First-principles data

formula; symmetry; method; result
indium vanadate; F-43m, #216; MS-PBEl; formation energy -1.90 eV/atom
P4/nmm BiOF(001) on R3m MoS2(0001); -; r2SCAN+rVV10 with HSE06 band edges; VBO (BiOF relative to MoS2) -1.59 eV